| formula | space group | functional | remark | net magnetic moment [μB/formula unit] |
|---|---|---|---|---|
| MnVP2 | P-3m1, trigonal | DFT-PBE | other calculations of this phase find no net moment | 1.65 |